Computed values

With r2SCAN+rVV10 shifted to the HSE06 gap, we obtain for TiP2Se6 (space group Fdd2, #43) a long-wavelength limit of the optical refractive index n∞ of 2.74, a high-frequency dielectric constant ε∞ of 7.53, a refractive index n (λ = 589 nm) of 3.46, a long-wavelength birefringence of 0.356, a birefringence Δn at 589 nm of 0.637 and a direct absorption onset at α = 1 μm⁻¹ of 1.95 eV.